DFT results

## triclinic Li5Ga11Sb6SiSe12 (P1)
r2SCAN+rVV10 results
cell volume (35 atoms): 889.4 Å³
volume per atom: 25.41 Å³

## tetragonal ZrTi2V (P4/mmm)
DFT (PBEsol) results
cell volume (Z = 1): 68.00 Å³

## orthorhombic YRuGeSi2 (Fmm2)
HSE06 hybrid DFT results
cell volume (20 atoms): 348.0 Å³
volume per atom: 17.40 Å³

## trigonal Sn3SeTe5 (P3m1)
rev-vdW-DF2 results
cell volume (Z = 1): 271.4 Å³

## orthorhombic HfMoSi (Pnma)
r2SCAN meta-GGA results
cell volume (Z = 4): 197.4 Å³
volume per atom: 16.45 Å³

## tetragonal CaZnO2 (P4/mmm)
AM05 results
cell volume: 47.19 Å³
number of atoms in the cell: 4

## hexagonal tungsten dinitride (WN2) (P-6m2)
r2SCAN meta-GGA results
cell volume: 28.56 Å³
number of atoms in the cell: 3

## cubic Gd2CuZn (Fm-3m)
DFT (PBE) results
cell volume (16 atoms): 362.7 Å³

## cubic K2HfPoO6 (Fm-3m)
HSE06 hybrid DFT results
cell volume: 544.8 Å³
number of atoms in the cell: 40
volume per atom: 13.62 Å³

## orthorhombic Y2Mn2Ga (Cmmm)
r2SCAN+rVV10 results
cell volume (10 atoms): 193.5 Å³

## monoclinic CsYCu2OI4 (P2/m)
r2SCAN meta-GGA results
cell volume (72 atoms): 2338 Å³

## TaSi (Cmmm)
r2SCAN+rVV10 results
cell volume (Z = 2): 62.02 Å³

## GaIn3N4 (P3m1)
DFT-LDA results
cell volume: 112.2 Å³
number of formula units Z: 1

## HfW2N4 (Pnnm)
r2SCAN meta-GGA results
cell volume (Z = 2): 158.1 Å³

## trigonal Li6Zn2In4Ga8Se12S5 (P3m1)
r2SCAN+rVV10 results
cell volume (Z = 1): 845.5 Å³

## Ta3CuAl2 (P2/m)
DFT (PBEsol) results
cell volume (6 atoms): 94.47 Å³